crystal	space group	case	theory	remark	result
Ga2Mn2Cr3	R-3m	-	r²SCAN	-	shear modulus 52.1 GPa; Young's modulus 131 GPa; Poisson ratio 0.26; density 6.79 g/cm³; hydrostatic bulk modulus 91.9 GPa; universal anisotropy index 4.1
RbBiSe2O8	P-3	-	r²SCAN	-	distance to the next valence band 0.49 eV
In2TlCsICl3	P1	P1 ordering, 45% unlike pairs	PET-MAD-S 1.6 (machine-learned potential)	-	energy of formation -1.26 eV per atom
pyrite-type MgSe2	-	-	r²SCAN	-	volume 22.5 Å³ per atom
Al3Ti12Sb	Pmmm	-	r²SCAN	-	states at Fermi level with spin-orbit coupling 0.95 per eV per atom
MnCaO2	Pmmn	2/2 superlattice	r²SCAN	-	volume 12.3 Å³ per atom
SnAlMg2	P21/m	-	r²SCAN	-	unscreened plasma energy of free electrons 4.74 eV; least unscreened plasma energy over polarisations 3.43 eV; lowest plasmon 13.00 eV; sunlight absorbed by an opaque piece 39 %; daylight through a 10 nm film 8 %; width of hyperbolic range 0.00 eV
Co13Nd3B2	P6/mmm	-	r²SCAN	-	states at the Fermi level 0.89 per eV per atom
Ba2DyCu4O8	Cmmm	-	r²SCAN	-	electrons per atom (filled shells, O 2p) 5.1; band centre from the Fermi level (filled shells, O 2p) -3.18 eV
Ga11AuBa	C2/m	-	r²SCAN	-	states at the Fermi level per eV per atom of its element (Ba 5d) 0.30; states at the Fermi level per eV per atom of its element (Au 5d) 0.096; states at the Fermi level per eV per atom of its element (Ga 4s) 0.097; states at the Fermi level per eV per atom of its element (Ga 4p) 0.25
CuNiZr2	Pm	-	r²SCAN	-	net moment 0.07 μB per atom
Sr–ZnSe(001) interface	-	-	r²SCAN	-	interface energy -4.46 J/m²
V4MgO10(0 1 -1) surface	P-1	O (out of VO) termination above V (out of VO) and O	r2SCAN+U	-	moment within spheres of topmost atoms (V) 0.64 μB
Zr8PdP4Se8	R3m	-	r²SCAN	-	density 5.67 g/cm³; energy above competing phases 59 meV/atom; cohesive energy 5.43 eV/atom; states at Fermi level 0.30 per eV per atom
ferroelectric orthorhombic HfO2(110) on top of cubic CuI(110)	-	-	r2SCAN+rVV10 with HSE06 band edges	-	valence offset (film less substrate) -2.99 eV; conduction offset (film less substrate) 0.49 eV
UCrS3	Pnma	-	r²SCAN	-	calculated whole band gap of the insulating spin 1.89 eV
ZrHf3N2S2	P3m1	keeping the Hf3ZrC2S2 lattice	GGA-PBEsol	-	resistivity at 300 K 27.5 μΩ cm
Mn4AsP3	Pmm2	-	r²SCAN	-	log moment slope with log volume 1.11; hydrostatic bulk modulus 68.2 GPa
Ca2MoF8	C2/m	-	r2SCAN+U	-	rms displacement at 298 K (Ca, a) 0.102 Å; rms displacement at 298 K (Ca, b) 0.086 Å; rms displacement at 298 K (Ca, c) 0.099 Å; rms displacement at 298 K (Mo, a) 0.077 Å; rms displacement at 298 K (Mo, b) 0.073 Å; rms displacement at 298 K (Mo, c) 0.095 Å
Ni6V	R-3m	-	r²SCAN	-	unscreened plasma energy of free electrons 2.86 eV; least unscreened plasma energy over polarisations 2.55 eV; plasmonic quality −ε1/ε2 at 633 nm 0.74; sunlight absorbed by an opaque piece 28 %; daylight through a 10 nm film 18 %; width of hyperbolic range 0.00 eV
RbSiS3	P-1	-	r2SCAN+rVV10 shifted to the HSE06 gap	-	onset of direct absorption at 1 per μm 3.61 eV; calculated onset above band gap 0.34 eV; onset of direct absorption at 10 per μm 4.01 eV; direct absorption at 589 nm 0.00 per μm; efficiency of an ideal solar cell 0.5 μm thick by direct absorption 0.7 %
Ni3Ge2	Pnma	-	r²SCAN	-	energy of formation -0.27 eV per atom
C-type Sc2O3	-	Sc self-interstitial (Sc_i)	HSE	-	transition level above valence band (+3/+2) 4.01 eV; transition level below conduction band (+3/+2) 1.70 eV; transition level above valence band (+2/+1) 4.86 eV; transition level below conduction band (+2/+1) 0.85 eV; transition level above valence band (+1/0) 5.24 eV; transition level below conduction band (+1/0) 0.47 eV
NiLa4Ge2	P21/m	-	r²SCAN	-	field gradient Vzz (Ni) 11.4 ×10²¹ V/m²; field gradient's asymmetry (Ni) 0.37; quadrupole coupling size (Ni) 44.7 MHz; highest NQR line (Ni) 22.8 MHz
Mg14ZnVO16	Pmmm	-	r2SCAN+U and HSE06	-	static permittivity 10.3
AgPd4Fe	Pmmm	-	r²SCAN	-	electrons per atom (filled shells, Fe 3d) 6.4; band centre from the Fermi level (filled shells, Fe 3d) -3.81 eV; electrons per atom (filled shells, Pd 4d) 9.4; band centre from the Fermi level (filled shells, Pd 4d) -2.57 eV; electrons per atom (filled shells, Ag 4d) 9.8; band centre from the Fermi level (filled shells, Ag 4d) -4.39 eV
WRbCs2O3F3	R3	-	r²SCAN	-	elastic Debye temperature 217.3 K
Pd2Ca2As	Immm	-	r²SCAN	-	mean Bader charge (Ca) 1.38 e; mean Bader charge (Pd) -0.92 e; mean Bader charge (As) -0.93 e
Al2Se3	I41md	-	r2SCAN+SOC	-	valence spin splitting 0.00 meV; conduction spin splitting 0.00 meV; conduction spin splitting coefficient α 0.06 eV Å
melt-quenched amorphous Si10Te23.3O66.7	-	-	r2SCAN+rVV10	a learned potential made the glass	Cahill-Pohl minimum thermal conductivity at 300 K 0.66 W/(m K); Cahill-Pohl minimum thermal conductivity at high temperature 0.70 W/(m K); longitudinal speed of sound 3.54 km/s; transverse speed of sound 2.07 km/s
LiSr3OsO6	R-3c	transition: Néel	r2SCAN fit to orders, Monte Carlo	-	Néel temperature by the fit to orders 98 K
AuCa2Sr3	Immm	-	r²SCAN	-	energy of formation -0.26 eV per atom